Simulation summary

With MACE-MPA-0 (machine-learned potential), we obtain for PdPt2NiSi4 (space group Pm) a conventional cell volume of 114.9 Å³, a number of atoms in the cell of 8 and a volume per atom of 14.36 Å³.
Calculations on Cs2MgGeSe4 (space group I-42m) with HSE06+D3 yield a volume of the unit cell of 478.2 Å³, a number of atoms in the cell of 16 and a volume per atom of 29.89 Å³.
Calculations on FeCl2 (space group Pnn2) with SevenNet-0 (machine-learned potential) (remark: doubtful: it relaxed to a cell whose proportions differ from the given one's by over 8%) yield a volume of the conventional unit cell (Z = 2) of 128.6 Å³.
Calculations on Ti19V4O48 (space group C2/m) with r2SCAN+U yield a volume of the unit cell of 1494 Å³ and a number of atoms in the cell of 142.
With r2SCAN, we obtain for Zr2RhGe (space group Pmc2_1) a unit cell volume (Z = 2) of 150.2 Å³.
With r2SCAN+rVV10, we obtain for K2SeO4 (space group Pnma) a unit cell volume of 458.9 Å³ and a number of formula units Z of 4.
Calculations on Nb3InBi (space group I4mm) with r2SCAN+rVV10 yield a cell volume V (Z = 2) of 222.5 Å³.
With optB88-vdW, we obtain for ReSSe (space group R3m) a cell volume V (hexagonal axes) of 174.4 Å³, a number of atoms in the cell of 9 and a volume per atom of 19.38 Å³.
Calculations on ScNiSi (space group Pnma) with r2SCAN yield a cell volume V of 176.6 Å³, a number of atoms in the cell of 12 and a volume per atom of 14.72 Å³.
With optB86b-vdW, we obtain for Hf2TiN2 (space group R-3m) a conventional cell volume (hexagonal axes, Z = 3) of 193.8 Å³.
Calculations on Zr3Si3N8 (space group R3) with PET-OMat-S (machine-learned potential) yield a volume of the conventional unit cell (hexagonal axes) of 505.6 Å³ and a number of formula units Z of 3.
Calculations on LaInSi2 (space group P-3m1) with r2SCAN+SOC yield a unit cell volume of 190.0 Å³ and a number of formula units Z of 2.
Calculations on MAX-phase Ti2CGe with PBE yield a volume of the unit cell (8 atoms) of 107.5 Å³ and a volume per atom of 13.44 Å³.
With SCAN, we obtain for WNbSi (space group Pmmn) a conventional cell volume of 93.33 Å³ and a number of atoms in the cell of 6.
With r2SCAN, we obtain for SiGe (space group P2_1) a conventional cell volume of 234.0 Å³ and a number of formula units Z of 6.
Calculations on Ta4Bi (space group I4/mmm) with r2SCAN+rVV10 yield a unit cell volume of 419.6 Å³, a number of formula units Z of 4 and a volume per atom of 20.98 Å³.